At the r2SCAN meta-GGA level, the magnesium aluminum tin oxide MgAl₂SnO₆ (R3) (+1.5% biaxial strain in the (0001) plane) shows a lowest zone-center optical phonon frequency (negative if imaginary) of 219.5 1/cm, a relative permittivity ε_r (electronic contribution, averaged over directions) of 3.442, a n_avg (long-wavelength limit, mean over directions) of 1.855 and an optical anisotropy Δn (n_e − n_o) of -0.049.
According to r2SCAN meta-GGA, V₆Mo₅Ru intermetallic (Immm) has a shear modulus of elasticity of 95.7 GPa, a tensile modulus of 254 GPa, a Poisson's ratio σ of 0.33, a ρ_calc of 8.69 g/cm³, a bulk modulus B of 245 GPa and an A_U of 0.60.
At the PET-OMat-S (machine-learned potential) level, W₂Mo₂Si₇Ge (I4mm) shows an atomic volume of 13.8 Å³ per atom.
At the r2SCAN+U level, NaCuAlF6 (C2/c) shows a μ_0M of 0.11 T.